Compound & Space group & Functional & Remark & Formation energy from the elements [eV atom⁻¹] & expt. \\
\hline
PdPbBr6 & R-3m & DFT-HSE06 & doubtful: it includes the strain energy of another functional's geometry & -0.57 & - \\
rhombohedral Ni$_3$C & - & PET-OMat-S (machine-learned potential) & - & 0.03 & Ni3C (hexagonal, R-3c): formation enthalpy = 36 kJ/mol (298 K) \\
Hf$_6$Ta$_{19}$C$_{21}$N$_6$ & P$\bar{3}$1m & DFT-r2SCAN & - & -0.88 & - \\
Sc$_4$MgAgGa$_2$ & R$\bar{3}$m & DFT-r2SCAN & - & -0.44 & - \\
Sr$_2$Ir$_4$ZnSn$_3$ & P$\bar{4}$m2 & DFT-r2SCAN & - & -0.48 & - \\
ScI3 & R-3 & vdW-DF2 & doubtful: it includes the strain energy of another functional's geometry & -1.58 & formation enthalpy = -531.7 kJ/mol, or -1.378 eV/atom (298 K) \\
Rb2CO3 & P21/c & revPBE & it relaxed far from the starting structure & -1.64 & formation enthalpy = -1136 kJ/mol (298 K) \\
delta-MoN & P63mc & DFT-r2SCAN & - & -0.51 & MoN (phase not stated): formation enthalpy = -0.369 eV/atom \\
CaZr$_4$Ir$_5$ & P4/mmm & DFT-r2SCAN & - & -0.81 & - \\
LiRuF$_6$ & R$\bar{3}$ & DFT-r2SCAN & - & -2.34 & - \\
MgZr$_2$Sn & I4/mmm & MACE-MPA-0 (machine-learned potential) & - & -0.32 & - \\
Cu$_2$Br$_3$Cl & C2/m & r2SCAN+rVV10 & - & -0.51 & - \\
Sr$_2$MgPd$_3$Ge$_4$ & P$\bar{4}$m2 & DFT-r2SCAN & - & -0.64 & - \\
AgPO$_4$ & C2/c & DFT-r2SCAN & - & -1.40 & - \\
PdPt$_2$AsTe & P2$_1$/m & PET-OMat-S (machine-learned potential) & - & -0.23 & - \\
HfRhPdCu & Pmmm & PET-OMat-S (machine-learned potential) & - & -0.70 & - \\
Hf$_4$Zr$_2$In$_3$C$_3$ & C2/c & DFT-r2SCAN & - & -0.82 & - \\
CrNiAl$_2$ & P4/mmm & RPA@PBEsol & doubtful: it includes the strain energy of another functional's geometry & -0.30 & - \\
ZrTi$_5$Fe$_4$Cu$_2$ & I4/mmm & DFT-PBEsol & - & -0.27 & - \\
CaZr(BO$_3$)$_2$ & R$\bar{3}$ & DFT-r2SCAN & - & -3.17 & - \\
TiTe$_3$ & P2$_1$/m & r2SCAN+rVV10 & - & -0.58 & - \\
Ca2Sc2O5 & P-3m1 & DFT-r2SCAN & - & -3.44 & - \\
SrAl$_2$S$_4$ & Fddd & r2SCANh & - & -1.74 & - \\
MgAgCuIn & F$\bar{4}$3m & PET-MAD-S 1.6 (machine-learned potential) & - & -0.10 & - \\